Calculated properties

r²SCAN predicts that tetragonal Zr₂Pt₉Ga (space group P4/mmm) has a plasma frequency of 2.68 eV, a rms Fermi velocity of 3.63 ×10⁵ m/s, a resistivity times mean free path of 27.6 ×10⁻¹⁶ Ω m², a lowest plasma frequency of 2.39 eV, a highest plasma frequency of 2.82 eV and a resistivity times mean free path along best axis of 25.1 ×10⁻¹⁶ Ω m².
r²SCAN predicts that hexagonal YPt₃Ga₂ (space group P6₃/mmc) has a plasma frequency of 5.15 eV, a rms Fermi velocity of 7.06 ×10⁵ m/s, a resistivity times mean free path of 14.5 ×10⁻¹⁶ Ω m², a lowest plasma frequency of 4.26 eV, a highest plasma frequency of 5.55 eV and a resistivity times mean free path along best axis of 12.9 ×10⁻¹⁶ Ω m².
r²SCAN+U gives orthorhombic half-doped LSMO (space group Imm2) a plasma frequency of 3.28 eV, a rms Fermi velocity of 6.54 ×10⁵ m/s, a resistivity times mean free path of 31.0 ×10⁻¹⁶ Ω m², a lowest plasma frequency of 2.98 eV, a highest plasma frequency of 3.43 eV and a resistivity times mean free path along best axis of 29.8 ×10⁻¹⁶ Ω m².
r²SCAN gives Zr8O2N (space group P-3m1) a plasma frequency of 3.14 eV, a rms Fermi velocity of 2.91 ×10⁵ m/s, a resistivity times mean free path of 15.6 ×10⁻¹⁶ Ω m², a lowest plasma frequency of 2.05 eV, a highest plasma frequency of 3.56 eV and a resistivity times mean free path along best axis of 12.3 ×10⁻¹⁶ Ω m².
r²SCAN gives HfIrGa2 (space group Cmcm) a plasma frequency of 4.37 eV, a rms Fermi velocity of 5.85 ×10⁵ m/s, a resistivity times mean free path of 16.4 ×10⁻¹⁶ Ω m², a lowest plasma frequency of 3.39 eV, a highest plasma frequency of 5.28 eV and a resistivity times mean free path along best axis of 11.3 ×10⁻¹⁶ Ω m².
r²SCAN+rVV10 predicts that tetragonal SrPt₂Bi₂ (space group P4/nmm) has a plasma frequency of 3.93 eV, a rms Fermi velocity of 5.35 ×10⁵ m/s, a resistivity times mean free path of 19.3 ×10⁻¹⁶ Ω m², a lowest plasma frequency of 2.26 eV, a highest plasma frequency of 4.53 eV and a resistivity times mean free path along best axis of 14.7 ×10⁻¹⁶ Ω m².
r²SCAN gives Sc2ZnSb (space group Amm2) a plasma frequency of 3.25 eV, a rms Fermi velocity of 3.60 ×10⁵ m/s, a resistivity times mean free path of 17.2 ×10⁻¹⁶ Ω m², a lowest plasma frequency of 2.47 eV, a highest plasma frequency of 4.11 eV and a resistivity times mean free path along best axis of 10.7 ×10⁻¹⁶ Ω m².
r²SCAN predicts that Cu3Ag (space group P21/m) has a plasma frequency of 8.42 eV, a rms Fermi velocity of 11.4 ×10⁵ m/s, a resistivity times mean free path of 8.04 ×10⁻¹⁶ Ω m², a lowest plasma frequency of 8.29 eV, a highest plasma frequency of 8.51 eV and a resistivity times mean free path along best axis of 7.74 ×10⁻¹⁶ Ω m².
r²SCAN predicts that cubic ScCuZnIn (space group F4̄3m) has a plasma frequency of 5.61 eV, a rms Fermi velocity of 8.31 ×10⁵ m/s and a resistivity times mean free path of 13.0 ×10⁻¹⁶ Ω m².
r²SCAN predicts that monoclinic Zr₂Sn₃ (space group C2/m) has a plasma frequency of 3.11 eV, a rms Fermi velocity of 4.73 ×10⁵ m/s, a resistivity times mean free path of 26.4 ×10⁻¹⁶ Ω m², a lowest plasma frequency of 2.50 eV, a highest plasma frequency of 3.45 eV and a resistivity times mean free path along best axis of 20.1 ×10⁻¹⁶ Ω m².
r²SCAN gives tetragonal RuRh₂Pt (space group P4/mmm) a plasma frequency of 7.69 eV, a rms Fermi velocity of 5.82 ×10⁵ m/s, a resistivity times mean free path of 5.06 ×10⁻¹⁶ Ω m², a lowest plasma frequency of 6.67 eV, a highest plasma frequency of 8.15 eV and a resistivity times mean free path along best axis of 4.43 ×10⁻¹⁶ Ω m².
r²SCAN predicts that hexagonal Ca₂MgRh₃ (space group P6₃/mmc) has a plasma frequency of 3.62 eV, a rms Fermi velocity of 4.34 ×10⁵ m/s, a resistivity times mean free path of 18.3 ×10⁻¹⁶ Ω m², a lowest plasma frequency of 1.66 eV, a highest plasma frequency of 4.28 eV and a resistivity times mean free path along best axis of 13.5 ×10⁻¹⁶ Ω m².
r²SCAN gives tetragonal La₂MnNi₃P₄ (space group P4̄m2) a plasma frequency of 2.38 eV, a rms Fermi velocity of 3.15 ×10⁵ m/s, a resistivity times mean free path of 31.3 ×10⁻¹⁶ Ω m², a lowest plasma frequency of 1.68 eV, a highest plasma frequency of 2.66 eV and a resistivity times mean free path along best axis of 26.8 ×10⁻¹⁶ Ω m².
r²SCAN gives TaMo3B2C2 (space group Amm2) a plasma frequency of 3.98 eV, a rms Fermi velocity of 5.05 ×10⁵ m/s, a resistivity times mean free path of 16.6 ×10⁻¹⁶ Ω m², a lowest plasma frequency of 2.59 eV, a highest plasma frequency of 4.55 eV and a resistivity times mean free path along best axis of 12.9 ×10⁻¹⁶ Ω m².
r²SCAN predicts that CoAu2Zn5 (space group I4/mmm) has a plasma frequency of 5.36 eV, a rms Fermi velocity of 8.18 ×10⁵ m/s, a resistivity times mean free path of 15.3 ×10⁻¹⁶ Ω m², a lowest plasma frequency of 4.30 eV, a highest plasma frequency of 5.82 eV and a resistivity times mean free path along best axis of 13.3 ×10⁻¹⁶ Ω m².
r²SCAN predicts that orthorhombic Y₇SbS₅ (space group Cmcm) has a plasma frequency of 2.39 eV, a rms Fermi velocity of 2.93 ×10⁵ m/s, a resistivity times mean free path of 27.7 ×10⁻¹⁶ Ω m², a lowest plasma frequency of 1.89 eV, a highest plasma frequency of 2.75 eV and a resistivity times mean free path along best axis of 22.5 ×10⁻¹⁶ Ω m².